1. SrMgSn (Pnma): r2SCAN phonon contribution to the entropy (T = 50 K) 15.9 J/(mol K), phonon contribution to the entropy (T = 100 K) 46.2 J/(mol K), phonon contribution to the entropy (T = 200 K) 90.0 J/(mol K), phonon contribution to the entropy (T = 298 K) 118.2 J/(mol K), phonon contribution to the entropy (T = 600 K) 169.2 J/(mol K), phonon contribution to the entropy (T = 1000 K) 207.3 J/(mol K)
2. Rh2MnSi (P4/mmm, no. 123): r2SCAN energy above the hull (EAH) 0.0 meV atom⁻¹, E_coh 5.44 eV/atom, density of states at the Fermi energy 0.19 per eV per atom, unenhanced Sommerfeld coefficient γ 1.80 mJ/(mol K²), crystallographic density Dx 8.99 g/cc